Crystal & Symmetry & System & Method & Remark & Result & experiment \\
\hline
EuGa4 & I4/mmm & - & r2SCAN & - & states at the Fermi level 0.27 per eV per atom & - \\
pyroxene-type BiGaO₃(100) on a rhombohedral AlF₃(01-12) substrate & - & - & r2SCAN+rVV10 & - & work of separation 1.28 J/m²; shortest distance across 1.80 Å; interface dipole -3.44 eV & - \\
cubic MgAl₂O₄(111) on an orthorhombic Ta₃N₅(110) substrate & - & - & r2SCAN+rVV10 & - & work of separation 2.22 J/m²; shortest distance across 1.85 Å; interface dipole -2.67 eV & - \\
tetragonal Al₂MgTe₄ & I-4 & - & TASK & - & calculated band gap 3.56 eV & - \\
monoclinic AuCuRb₂Se₂ & C2/m & +2% axial strain along [001] at fixed cross-section & r2SCAN & - & lowest optical phonon at the zone centre (negative if imaginary) 25.13 cm⁻¹; mean electronic relative permittivity 4.309; long-wavelength refractive index (mean over directions) 2.076 & - \\
monoclinic BiInS & C2/m & - & r2SCAN+SOC & The undoped crystal's own electrons and holes change the coefficient by 10 μV/K or more up to 10¹⁹ per cm³ at 600 K and up to 10¹⁹ at 900 K, and the second set's often at heavier doping and lower temperature too. Those values hang on the gap, and on giving electrons and holes the same relaxation time. r2SCAN usually makes a gap too narrow. HSE06 gives these bands a gap of 0.41 eV & undoped conductivity over relaxation time (best conducting, 300 K) 0.010 ×10¹⁸ per Ω m s; undoped conductivity over relaxation time (best conducting, 600 K) 0.55 ×10¹⁸ per Ω m s; undoped conductivity over relaxation time (best conducting, 900 K) 2.6 ×10¹⁸ per Ω m s; undoped conductivity over relaxation time (second, 300 K) 0.0059 ×10¹⁸ per Ω m s; undoped conductivity over relaxation time (second, 600 K) 0.30 ×10¹⁸ per Ω m s; undoped conductivity over relaxation time (second, 900 K) 1.3 ×10¹⁸ per Ω m s & - \\
monoclinic Al₂Na₂STe₃ & C2 & - & r2SCAN & - & r2SCAN gap without the coupling 2.93 eV & - \\
monoclinic BiEr₂Li₃S₆ & C2/m & - & HSE06 & 4f levels left out & calculated band gap 3.28 eV & - \\
cubic PbSe(100) on a monoclinic B₄C(010) substrate & - & - & r2SCAN+rVV10 & - & shortest distance across 2.01 Å & - \\
orthorhombic Fe₄SiY(110) & Cmmm & outermost layer YFe, subsurface Fe & r2SCAN & - & work function 3.31 eV & - \\
tetragonal ordered InSb₀.₅As₀.₅ & P-4m2 & - & r2SCAN+rVV10 & - & rms displacement at 298 K (In, c) 0.120 Å; rms displacement at 298 K (In, perpendicular to c) 0.120 Å; rms displacement at 298 K (Sb, c) 0.107 Å; rms displacement at 298 K (Sb, perpendicular to c) 0.113 Å; rms displacement at 298 K (As, c) 0.112 Å; rms displacement at 298 K (As, perpendicular to c) 0.107 Å & - \\
rhombohedral AlBi₂FeO₆ & R3 & - & HSE06 & - & sizes of the largest moments within atomic spheres (Fe) 3.99 μB; sizes of the largest moments within atomic spheres (O) 0.13 μB & - \\
tetragonal Al₄Co₃Ru & P4/mmm & - & HSE06 & - & volume 11.7 Å³/atom & - \\
Cu2Sc2Ge4O13 & P21/m & - & r2SCAN & - & net moment 0.00 μB/atom & - \\
NaOH & P21/m & - & r2SCAN+rVV10 & - & shear modulus 20.8 GPa; Young's modulus 52.3 GPa; Poisson ratio 0.26; density 2.28 g/cm³; hydrostatic bulk modulus 30.5 GPa; universal anisotropy index 2.7 & NaOH (Cmcm): density = 2.03 g/cm³ \\
tetragonal Al₅HfMg₂ & I4/mmm & - & r2SCAN & - & field gradient Vzz (Mg) -0.13 ×10²¹ V/m²; field gradient's asymmetry (Mg) 0.00; quadrupole coupling size (Mg) 0.631 MHz; highest NQR line (Mg) 0.189 MHz; field gradient Vzz (Hf) -8.31 ×10²¹ V/m²; field gradient's asymmetry (Hf) 0.00 & - \\
BaReH9 & Cmcm & - & r2SCAN & - & quadrupole coupling size (Re) 50.5 MHz; highest NQR line (Re) 15.1 MHz & - \\
trigonal Br₆NiRbTl & P312 & - & r2SCAN+U+rVV10 & - & mean electron mass 0.94 m_e & - \\
stibnite Sb2S3 & Pnma & P on S's site, site 4c at 0.38 0.25 0.56, in the growth that favours it most & r2SCAN+rVV10 with HSE06 band edges & - & formation energy with Fermi level at valence band top (charge +3) -1.39 eV; formation energy with Fermi level at valence band top (charge +2) -0.10 eV; formation energy with Fermi level at valence band top (charge +1) -0.03 eV; formation energy with Fermi level at valence band top (charge 0) 1.20 eV; formation energy with Fermi level at valence band top (charge -1) 1.62 eV & - \\
In3Ga2As5 & R3m & +3% biaxial strain in the (0001) plane & PBEsol & - & volume 27.1 Å³/atom & - \\
AuGa2 & Fm-3m & - & PBEsol & - & elastic constant C33 103 GPa; elastic constant C44 25.7 GPa; elastic constant C66 25.7 GPa & - \\
orthorhombic NbSiTi₂ & Cmcm & - & r2SCAN & - & interband ε2 (3 eV) 17; interband ε2 (5 eV) 8.3 & - \\
tetragonal AgAs₂La₂MnO₂ & P-4m2 & T = 600 K & r2SCAN & - & frequency below which heat is carried in 100 nm grains (50%) 76 cm-1; frequency below which heat is carried in 100 nm grains (90%) 376 cm-1 & - \\
monoclinic CeK₂O₄Y & P2/m & - & r2SCAN+U shifted to the HSE06 gap & - & calculated onset above band gap 0.12 eV; onset of direct absorption at 10 per μm 6.29 eV; direct absorption at 589 nm 0.00 per μm; efficiency of an ideal solar cell 0.5 μm thick by direct absorption 5.8 % & - \\